Simulation summary

cubic CdTe(111)B/hexagonal MoTe2(0001) by r2SCAN+rVV10 with HSE06 band edges -> valence band offset of CdTe with respect to MoTe2 0.32 eV, conduction band offset of CdTe with respect to MoTe2 0.41 eV; vs expt.: the interface of MoTe2 with CdTe: valence band offset = 0.03 eV (MoTe2's edge is the higher, CdTe(111) film on MoTe2(0001), photoemission)
rhombohedral MgCO3(10-14)/rhombohedral FeBO3(10-14) by r2SCAN+rVV10 with HSE06 band edges -> valence band offset of MgCO3 with respect to FeBO3 -0.69 eV, conduction band offset of MgCO3 with respect to FeBO3 2.73 eV
monoclinic SrBi2O4(100)/olivine-type BeAl2O4(010) by r2SCAN+rVV10 with HSE06 band edges -> valence band offset of SrBi2O4 with respect to BeAl2O4 1.67 eV, conduction band offset of SrBi2O4 with respect to BeAl2O4 -3.20 eV
Pca21 PtGeSe(010) on Fm-3m PbS(100) by r2SCAN+rVV10 with HSE06 band edges -> valence band offset of PtGeSe with respect to PbS -0.952 eV, conduction band offset of PtGeSe with respect to PbS -0.498 eV
F-43m ZnS(110) on P42/mnm SnO2(100) by r2SCAN+rVV10 with HSE06 band edges -> valence band offset of ZnS with respect to SnO2 2.15 eV, conduction band offset of ZnS with respect to SnO2 2.70 eV
Fm-3m AgBr(110) on R-3 CaSnO3(10-14), fit 3 by r2SCAN+rVV10 with HSE06 band edges -> valence band offset of AgBr with respect to CaSnO3 1.77 eV, conduction band offset of AgBr with respect to CaSnO3 -1.08 eV
orthorhombic AlGaN2(100) [wurtzite (11-20)]/fergusonite GdNbO4(010) by r2SCAN+rVV10 with HSE06 band edges (remark: 4f levels left out) -> valence band offset of AlGaN2 with respect to GdNbO4 1.28 eV, conduction band offset of AlGaN2 with respect to GdNbO4 0.487 eV
Fm-3m BaF2(111) on Ibam SiS2(100) by r2SCAN+rVV10 with HSE06 band edges -> valence band offset of BaF2 with respect to SiS2 -2.43 eV, conduction band offset of BaF2 with respect to SiS2 2.53 eV
F-43m BeTe(110) on I-42d CuAlSe2(110) by r2SCAN+rVV10 with HSE06 band edges -> valence band offset of BeTe with respect to CuAlSe2 0.57 eV
hexagonal MoSe2(0001)/orthorhombic RuP2(010) by r2SCAN+rVV10 with HSE06 band edges -> valence band offset of MoSe2 with respect to RuP2 0.54 eV, conduction band offset of MoSe2 with respect to RuP2 0.89 eV
cubic InP(110)/perovskite LaLuO3(100) by r2SCAN+rVV10 with HSE06 band edges -> valence band offset of InP with respect to LaLuO3 2.12 eV, conduction band offset of InP with respect to LaLuO3 -3.05 eV
orthorhombic CuSbS2(001)/monoclinic TaON(111) by r2SCAN+rVV10 with HSE06 band edges -> valence band offset of CuSbS2 with respect to TaON 1.64 eV, conduction band offset of CuSbS2 with respect to TaON 0.206 eV
tetragonal AgAlSe2(110)/tetragonal InGaP2(100) [zincblende (110)], lattice match 2 by HSE06 (remark: this method missed its lab check) -> valence band offset of AgAlSe2 with respect to InGaP2 -0.57 eV, conduction band offset of AgAlSe2 with respect to InGaP2 -0.05 eV
cubic BaTe(100)/SiC(100) (F-43m) by r2SCAN+rVV10 with HSE06 band edges -> valence band offset of BaTe with respect to SiC -0.13 eV, conduction band offset of BaTe with respect to SiC -0.31 eV
P3121 Te(10-10) on P4mm PbTiO3(210) by r2SCAN+rVV10 with HSE06 band edges -> valence band offset of Te with respect to PbTiO3 1.46 eV, conduction band offset of Te with respect to PbTiO3 -0.99 eV